Calculated properties

When hexagonal NbN(10-10)/cubic HfN(100) is calculated with r2SCAN+rVV10, the work of interfacial separation is 2.53 J/m², the shortest film–substrate distance is 2.16 Å and the contact potential difference is 3.49 eV.
We ran r2SCANh on O9Sr3W2 (space group C2/c) (remark: without LO-TO splitting) and found that its highest Γ-point phonon frequency is 914 cm^-1.
When HfNiSi3 (space group P2/m) (-1.6% biaxial strain in the (100) plane) is calculated with GGA-PBEsol, the DOS near EF (about ±0.2 eV) is 0.181 states/eV per atom, the strain energy is 8.297 meV per atom and the ⟨σ∥⟩ (tension positive) is -5.817 GPa.
When AlHSSe (space group Cm) is calculated with r2SCAN+rVV10, the EFG Vzz (Al) is -2.73 ×10²¹ V/m², the electric field gradient asymmetry η at the aluminum nucleus is 0.17, the absolute value of eQV_zz/h at the aluminum nucleus is 9.69 MHz, the highest NQR transition frequency for Al is 2.89 MHz, the EFG Vzz (H) is 2.04 ×10²¹ V/m² and the electric field gradient asymmetry η at the hydrogen nucleus is 0.09.
When GeNa2Se4U (space group P2/m) is calculated with r2SCAN+rVV10, the electron effective mass is 5.70 m₀.
We ran r²SCAN on Ba8IrSr6 (space group R-3) (remark: metallic, and in good metals electrons carry most of the heat) and found that its bulk/shear modulus ratio is 1.85, its longitudinal sound velocity is 2.30 km s⁻¹, its shear-wave speed cs is 1.29 km s⁻¹, its Debye velocity is 1.44 km s⁻¹, its θD is 110 K and its minimum lattice thermal conductivity κ_min is 0.18 W/m-K.
We ran GGA-PBEsol on FeSe3U (space group Cmcm) and found that its maximum spin magnetic moment on a single atom is 1.840 Bohr magnetons.
We ran r2SCAN+rVV10 on C5H10BrN3O (space group P-1) and found that its E_hull is 110 meV per atom, its crystal binding energy relative to isolated atoms is 4.37 eV atom⁻¹ and its mass density is 1.78 g/cc.